DFT results

Boltzmann equation in r²SCAN, with O's mass set to 64 run on SrGaAsO (space group No. 186), temperature: 300, mass of: O, mass: 64.0 finished: κ_l,avg (300 K, BTE, r2SCAN, mass of one element modified) = 7.58 W/m-K, lattice thermal conductivity along the most conductive direction at 300 K (BTE, r2SCAN, atomic mass of one element changed) = 9.30 W/m-K, lattice thermal conductivity along the least conductive direction at 300 K (BTE, r2SCAN, one element's atomic mass modified) = 4.15 W/m-K, lattice thermal conductivity anisotropy κ_max/κ_min at 300 K with one element's mass changed (BTE, r2SCAN) = 2.24, direction-averaged κ_L at 300 K without isotope scattering (r2SCAN phonon BTE, modified atomic mass for one element) = 7.63 W/m-K, mean relative phonon linewidth at 300 K (BTE, r2SCAN, one element's mass changed) = 0.88 %